## Pnma NiGe(101) on F-43m SiC(110)
r2SCAN+rVV10 with HSE06 band edges results
remark: this method failed a lab check: a barrier's change between two metals on one substrate
electron barrier: 0.56 eV
hole barrier: 1.66 eV